Compound, Functional, Remark, Result
amorphous zirconium-nitrogen (65 at.% Zr and 35 at.% N), r2SCAN, a learned potential made the glass; some cells are partly ordered, harmonic lattice specific heat CV at 100 K 0.174 J/(g K); harmonic lattice specific heat CV at 150 K 0.241 J/(g K); harmonic lattice specific heat CV at 200 K 0.284 J/(g K); harmonic lattice specific heat CV at 250 K 0.312 J/(g K); harmonic lattice specific heat CV at 300 K 0.331 J/(g K); harmonic lattice specific heat CV at 400 K 0.354 J/(g K)
amorphous In84Si10Sn6 oxide, r2SCAN+rVV10, a learned potential made the glass, harmonic lattice specific heat CV at 500 K 0.439 J/(g K); harmonic lattice specific heat CV at 600 K 0.453 J/(g K)
amorphous Ca₁₆.₁Si₁₅.₃Al₈.₈O₅₉.₈, r2SCAN+rVV10, a learned potential made the glass, harmonic lattice specific heat CV at 500 K 0.920 J/(g K); harmonic lattice specific heat CV at 600 K 0.966 J/(g K)
amorphous Al₂₂.₁Si₉.₄Ta₄.₇O₆₃.₈, r2SCAN+rVV10, a learned potential made the glass, harmonic lattice specific heat CV at 500 K 0.752 J/(g K); harmonic lattice specific heat CV at 600 K 0.794 J/(g K)
amorphous (Hf₀.₆₄Si₀.₃Ti₀.₀₆)O₂, r2SCAN+rVV10, a learned potential made the glass, harmonic lattice specific heat CV at 500 K 0.408 J/(g K); harmonic lattice specific heat CV at 600 K 0.425 J/(g K)
"amorphous antimony-tellurium-selenium (59 at.% Sb, 23 at.% Te and 18 at.% Se)", r2SCAN+rVV10, a learned potential made the glass, harmonic lattice specific heat CV at 500 K 0.214 J/(g K); harmonic lattice specific heat CV at 600 K 0.215 J/(g K)
amorphous ITO (Sn:In = 76:24), r2SCAN+rVV10, a learned potential made the glass, harmonic lattice specific heat CV at 500 K 0.435 J/(g K); harmonic lattice specific heat CV at 600 K 0.449 J/(g K)
"amorphous germanium-arsenic-sulfur (31 at.% Ge, 31 at.% As and 38 at.% S)", r2SCAN+rVV10, a learned potential made the glass, harmonic lattice specific heat CV at 100 K 0.248 J/(g K); harmonic lattice specific heat CV at 150 K 0.318 J/(g K); harmonic lattice specific heat CV at 200 K 0.358 J/(g K); harmonic lattice specific heat CV at 250 K 0.380 J/(g K); harmonic lattice specific heat CV at 300 K 0.394 J/(g K); harmonic lattice specific heat CV at 400 K 0.409 J/(g K)
amorphous As38In12Te50, r2SCAN+rVV10, a learned potential made the glass, harmonic lattice specific heat CV at 500 K 0.232 J/(g K); harmonic lattice specific heat CV at 600 K 0.233 J/(g K)
amorphous Ti52Ga48 oxide, r2SCAN+rVV10, a learned potential made the glass, harmonic lattice specific heat CV at 500 K 0.698 J/(g K); harmonic lattice specific heat CV at 600 K 0.725 J/(g K)
amorphous Ca₂₀Si₂₀O₆₀, r2SCAN+rVV10, a learned potential made the glass, harmonic lattice specific heat CV at 500 K 0.901 J/(g K); harmonic lattice specific heat CV at 600 K 0.945 J/(g K)
amorphous Si oxynitride with 37% N, r2SCAN+rVV10, a learned potential made the glass, harmonic lattice specific heat CV at 500 K 0.965 J/(g K); harmonic lattice specific heat CV at 600 K 1.03 J/(g K)